First-principles data

| Crystal | Symmetry | Theory | Result |
|---|---|---|---|
| orthorhombic Ca1 Cu2 O3 | Pmmn, orthorhombic | r2SCAN+D3(BJ)-ATM | volume of the unit cell (Z = 2) 143.9 Å³ |
| kesterite Cu₂ZnSiS₄ | - | PET-MAD-S 1.6+D3(BJ) (machine-learned potential) | unit cell volume 281.8 Å³; number of atoms in the cell 16 |
| tetragonal Al1 Hf5 Zn4 | P4/mmm, tetragonal | OFR2 | unit cell volume (Z = 1) 174.6 Å³ |
| HfRhPdZn | I-4m2 | PET-OMat-S (machine-learned potential) | volume of the unit cell 126.5 Å³; number of atoms in the cell 8 |
| orthorhombic Mo1 Rh5 Ti6 | Cmmm, orthorhombic | r2SCAN meta-GGA | cell volume (24 atoms) 355.2 Å³ |
| hexagonal Ga1 La1 Li1 | P6₃/mmc, hexagonal | r2SCAN meta-GGA | volume of the conventional unit cell (6 atoms) 141.5 Å³ |
| hexagonal Hg2 Th1 | P6₃/mmc, hexagonal | r2SCAN meta-GGA | unit cell volume 155.2 Å³; number of formula units Z 2; volume per atom 25.87 Å³ |
| trigonal C2 Hf3 O1 | P3̄m1, trigonal | DFT (PBEsol) | cell volume V 72.77 Å³; number of atoms in the cell 6; volume per atom 12.13 Å³ |
| K2BaNiO3 | P4/mmm | r2SCAN+U | unit-cell volume (Z = 1) 139.0 Å³ |
| rhombohedral Li2 Nb1 O6 V1 | R3̄, rhombohedral | DFT (PBEsol) | unit cell volume (hexagonal axes) 294.3 Å³; number of atoms in the cell 30 |
| monoclinic Cs1 Cu1 Hf1 Te3 | P2₁/m, monoclinic | r2SCAN+rVV10 | unit cell volume 393.2 Å³; number of formula units Z 2 |
| Hf3Mo2C2N3 | R3m | HSE06 hybrid DFT | volume of the conventional unit cell (hexagonal axes, Z = 3) 341.1 Å³; volume per atom 11.37 Å³ |
| tetragonal Nb1 O6 Sr2 Ti1 | P4/mmm, tetragonal | MACE-MPA-0 (machine-learned potential) | unit cell volume 129.7 Å³; number of atoms in the cell 10 |
| hexagonal Fe3 Ir1 Y2 | P6₃/mmc, hexagonal | r2SCAN meta-GGA | unit-cell volume (12 atoms) 206.2 Å³ |
| Cs4TeHI | I4mm | DFT (PBEsol) | unit-cell volume (Z = 2) 632.1 Å³ |
| monoclinic Ag1 In3 K2 Se6 | C2/c, monoclinic | DFT (PBEsol) | volume of the conventional unit cell (96 atoms) 2864 Å³; volume per atom 29.83 Å³ |